SrLaReN$_{4}$ (P2$_{1}$/m, no. 11); r²SCAN; electron density of states mass 2.3 m_e; effective density of conduction states at 300 K 8.7e+19 per cm³; distance to the next conduction band 0.26 eV; hole mass 7.8 m_e; hole density of states mass 9.9 m_e; effective density of valence states at 300 K 7.9e+20 per cm³